Computed values

r2SCAN gives Ni₇B₃ (P6₃mc, #186) a shear modulus of elasticity of 74.0 GPa, an elastic modulus (E) of 202 GPa, a Poisson ratio of 0.36, a volumetric mass density of 8.23 g cm⁻³, a B of 243 GPa and a universal anisotropy factor A_U of 0.22.